Simulation summary

r²SCAN with HSE06 band edges predicts that a substitutional P impurity at the Ge site (PGe) in half-Heusler TiPtGe (space group #216) (Δμ at the growth limit of lowest defect ΔH<sub>f</sub>) (remark: further charges may be stable) has a formation energy with the Fermi level at midgap of 0.49 eV.
TM predicts that a neutral missing Pt atom (VPt) (next to 2 Ag and 10 Pt) in Pt<sub>7</sub>Ag (space group #225) (supercell size: 32 atoms, chemical potential limit: Ag-rich) (remark: doubtful: it includes the strain energy of another functional's geometry) has a defect formation energy of 1.77 eV.
r²SCAN+U+rVV10 predicts that MnPdO<sub>4</sub> (space group #12) (calculated at 600 K) has a median group velocity of heat-carrying phonons along the direction of highest thermal conductivity of 3.8 km/s and a median relaxation time of heat-carrying phonons along the highest-κ direction of 8.6 ps.
DFT (r2SCAN) predicts that a substitutional Si impurity at the O site (SiO) in amorphous TaO (atomic ratio Ta:O = 28.6:71.4) (average over sites, Fermi level at the valence band maximum, with elemental Si and the O<sub>2</sub> molecule as reference states) (remark: the same calculation in HSE06 failed its lab check; a learned potential made the glass) has a formation energy E^f[X^q] at q = +2 of 0.77 eV, a formation energy E^f[X^q] at q = +1 of 4.13 eV, a formation energy E^f[X^q] at q = 0 of 7.09 eV, a formation energy E^f[X^q] at q = -1 of 10.65 eV and a formation energy E^f[X^q] at q = -2 of 14.14 eV.